Computed values

We ran r2SCAN on Cs2CuH4F10 in P21/c and found that its enthalpy of formation is -1.97 eV/atom.

When Ti3MoWAl in I4/mmm is calculated with HSE06, the enthalpy of formation is -0.18 eV/atom.

When MgRhAl3 in Pnma is calculated with r2SCAN, the enthalpy of formation is -0.47 eV/atom.

We ran HSE06 on cubic TiCa6S8 in Fm-3m and found that its enthalpy of formation is -2.14 eV/atom.

When monoclinic In3AuPd in P2/c (periodic 2/2 multilayer) is calculated with PBEsol, the enthalpy of formation is -0.33 eV/atom.

When Li2NiMnTi2O8 in C2/m is calculated with r2SCAN+U, the enthalpy of formation is -2.51 eV/atom.

When Tl3Cr2HfSe6 in C2/m is calculated with r2SCAN, the enthalpy of formation is -0.87 eV/atom.

When rhombohedral SnVB2O6 in R-3 is calculated with r2SCAN, the enthalpy of formation is -2.33 eV/atom.

When α-As2Te3 in C2/m is calculated with rev-vdW-DF2, the enthalpy of formation is -0.02 eV/atom. When it is measured, the formation enthalpy is -0.0781 eV/atom (298 K).

When monoclinic Y4TeSSe4 in Cm is calculated with PBEsol, the enthalpy of formation is -1.87 eV/atom.

We ran r2SCAN on tetragonal IrTa8 in I4/mmm and found that its enthalpy of formation is -0.22 eV/atom.

We ran PET-MAD-S 1.6 (machine-learned potential) on TaMoNb4W6 in I4/mmm and found that its enthalpy of formation is -0.02 eV/atom.

When Ge6SiO8 in F-43m is calculated with PBEsol, the enthalpy of formation is -1.54 eV/atom.

We ran r2SCAN on trigonal Sn7Hf10 in P-31m and found that its enthalpy of formation is -0.43 eV/atom.

When monoclinic CaGe7N10 in Pc is calculated with r2SCAN, the enthalpy of formation is -0.23 eV/atom.

We ran MACE-MPA-0 (machine-learned potential) on orthorhombic Nb2BaO6 in Pbam and found that its enthalpy of formation is -2.94 eV/atom.

When triclinic PbBa2O3 in P-1 is calculated with r2SCAN, the enthalpy of formation is -2.27 eV/atom.

When Ba5Al4Bi5 in P4nc is calculated with r2SCAN+rVV10, the enthalpy of formation is -0.76 eV/atom.

When monoclinic Au2Pd5Mg2 in C2/m is calculated with r2SCAN, the enthalpy of formation is -0.45 eV/atom.

We ran r2SCAN on tetragonal InAu4Ba2Ge3 in P-4m2 and found that its enthalpy of formation is -0.56 eV/atom.

When monoclinic CuAuK2Se2 in C2/m is calculated with r2SCAN+D3(BJ)-ATM, the enthalpy of formation is -0.82 eV/atom.

When trigonal Ge5S2Se6Te2 in P3m1 is calculated with LDA (remark: doubtful: it includes the strain energy of another functional's geometry), the enthalpy of formation is -0.09 eV/atom.

When hexagonal PtRhTi in P63/mmc is calculated with PET-MAD-S 1.6 (machine-learned potential), the enthalpy of formation is -0.86 eV/atom.

When monoclinic Cd2Si2As3P in C2 is calculated with HSE06, the enthalpy of formation is -0.21 eV/atom.

We ran r2SCAN+rVV10 on monoclinic Pa2LiCs3Se6 in C2/m and found that its enthalpy of formation is -1.62 eV/atom.

We ran r2SCAN+rVV10 on orthorhombic Cs6TeBr4 in Cmcm and found that its enthalpy of formation is -1.78 eV/atom.

When Ca(VO)2(PO4)2 in Fdd2 is calculated with r2SCAN+U, the enthalpy of formation is -2.73 eV/atom.

When orthorhombic NpRaO3 in Imma is calculated with r2SCAN, the enthalpy of formation is -3.37 eV/atom.

When V2CP MAX phase in P63/mmc is calculated with r2SCAN, the enthalpy of formation is -0.78 eV/atom.

We ran rev-vdW-DF2 on Si2Te3 in P6122 and found that its enthalpy of formation is -0.02 eV/atom. As measured, Si2Te3 (P-31c) has a formation enthalpy of -18.3 kcal/mol (mass spectrometry of vapour).

When tetragonal In2AgAsSe2 in I-4m2 is calculated with optB88-vdW, the enthalpy of formation is -0.33 eV/atom.

When hexagonal TiHfAsSb in P63mc is calculated with PET-MAD-S 1.6 (machine-learned potential), the enthalpy of formation is -0.75 eV/atom.